Calculated properties

crystal & symmetry & functional & hole density-of-states effective mass (HSE06) [mₑ] \\
\hline
Al$_3$AsS$_3$ & #31 & HSE06 with spin-orbit coupling where it matters, at 300 K & 1.12 \\
AgGa$_2$AsSe$_2$ & #119 & HSE06 with spin-orbit coupling where it matters, at 300 K & 0.42 \\